According to HSE06, an In-on-La substitution in glassy La₂O₃ (remark: this method failed its lab check; a learned potential made the glass) has a standard deviation over sites of the +1/0 transition level above the valence band edge of 0.32 eV, a standard deviation over sites of the 0/-1 transition level above the valence band edge of 0.23 eV, a standard deviation over sites of the -1/-2 transition level above the valence band edge of 0.39 eV and a standard deviation over sites of the 0/-2 transition level above the valence band edge of 0.28 eV. At the HSE06 level, In on Si's site in amorphous HfSiO4 (remark: this method failed its lab check; a learned potential made the glass) shows a standard deviation over sites of the 0/-1 transition level above the valence band edge of 0.41 eV, a standard deviation over sites of the -1/-2 transition level above the valence band edge of 0.69 eV, a standard deviation over sites of the -2/-3 transition level above the valence band edge of 0.52 eV and a standard deviation over sites of the -1/-3 transition level above the valence band edge of 0.57 eV. At the HSE06 level, a Ga-on-Si substitution in glassy Si₂N₂O (remark: this method failed its lab check in oxides; a learned potential made the glass; the carrier often lies away from the defect) shows a standard deviation over sites of the 0/-1 transition level above the valence band edge of 0.30 eV and a standard deviation over sites of the -1/-2 transition level above the valence band edge of 0.52 eV. According to HSE06, a Ru-on-Hf substitution in glassy HfO₂ (remark: this method failed its lab check; a learned potential made the glass) has a standard deviation over sites of the +1/0 transition level above the valence band edge of 0.23 eV, a standard deviation over sites of the 0/-1 transition level above the valence band edge of 0.33 eV and a standard deviation over sites of the -1/-2 transition level above the valence band edge of 0.22 eV. At the HSE06 level, Cu in an interstitial position in glassy TiO₂ (remark: this method failed its lab check; a learned potential made the glass; the carrier often lies away from the defect) shows a standard deviation over sites of the +1/0 transition level above the valence band edge of 0.06 eV and a standard deviation over sites of the 0/-1 transition level above the valence band edge of 0.04 eV. According to HSE06, a Ru-on-Ge substitution in glassy GeO₂ (remark: this method failed its lab check; a learned potential made the glass) has a standard deviation over sites of the +2/+1 transition level above the valence band edge of 0.17 eV, a standard deviation over sites of the +1/0 transition level above the valence band edge of 0.17 eV and a standard deviation over sites of the 0/-1 transition level above the valence band edge of 0.43 eV. At the HSE06 level, an Yb-on-Sc substitution in glassy Sc₂O₃ (remark: this method failed its lab check; a learned potential made the glass; the carrier often lies away from the defect) shows a standard deviation over sites of the +1/0 transition level above the valence band edge of 0.17 eV. According to HSE06, a C-on-Si substitution in glassy Al₂SiO₅ (remark: this method failed its lab check; a learned potential made the glass; HSE06 spreads holes too much in silica; the carrier often lies away from the defect) has a standard deviation over sites of the +1/0 transition level above the valence band edge of 0.26 eV. According to HSE06, a Fe-on-Ta substitution in glassy Ta₂O₅ (remark: this method failed its lab check; a learned potential made the glass; the carrier often lies away from the defect) has a standard deviation over sites of the -3/-4 transition level above the valence band edge of 0.20 eV. At the HSE06 level, a Eu-on-Al substitution in glassy Al₃NO₃ (remark: this method failed its lab check in oxides; a learned potential made the glass) shows a standard deviation over sites of the 0/-1 transition level above the valence band edge of 0.49 eV. At the HSE06 level, a Ge-on-Si substitution in glassy Si₄N₂O₅ (remark: this method failed its lab check in oxides; a learned potential made the glass; HSE06 spreads holes too much in silica; the carrier often lies away from the defect) shows a standard deviation over sites of the +1/0 transition level above the valence band edge of 0.12 eV. At the HSE06 level, Se on Si's site in amorphous Si3N4 (remark: this method failed its lab check in oxides; a learned potential made the glass) shows a standard deviation over sites of the +1/0 transition level above the valence band edge of 0.27 eV and a standard deviation over sites of the 0/-1 transition level above the valence band edge of 0.56 eV.